Computed values

## Mn3(BO3)2 [Pnnm]
r2SCAN+U results
n-type DOS effective mass: 0.48 m_e
conduction-band effective DOS at room temperature: 8.3e+18 per cm³
energy of the next same-spin conduction band above the lowest conduction band: 0.88 eV
hole mass: 7.0 m_e
m*_DOS,h: 12 m_e
Nv at room temperature: 1.1e+21 per cm³

## Cs2S2O6 [P63mc]
r2SCAN meta-GGA results
n-type DOS effective mass: 1.0 m_e
conduction-band effective DOS at room temperature: 2.7e+19 per cm³
energy of the next conduction band above the lowest one: 0.00 eV
hole mass: 3.4 m_e
m*_DOS,h: 4.1 m_e
Nv at room temperature: 2.1e+20 per cm³

## trigonal SrRhTeO6 [No. 163]
r2SCAN meta-GGA results
n-type DOS effective mass: 3.1 m_e
conduction-band effective DOS at room temperature: 1.4e+20 per cm³
energy of the next same-spin conduction band above the lowest conduction band: 0.00 eV
ΔE from CBM to opposite-spin CBM: 2.08 eV
hole mass: 5.0 m_e
m*_DOS,h: 3.3 m_e

## orthorhombic NaCd2F5 [No. 63]
r2SCAN meta-GGA results
n-type DOS effective mass: 0.54 m_e
conduction-band effective DOS at room temperature: 1e+19 per cm³
energy of the next conduction band above the lowest one: 1.18 eV
hole mass: 3.7 m_e
m*_DOS,h: 7.5 m_e
Nv at room temperature: 5.2e+20 per cm³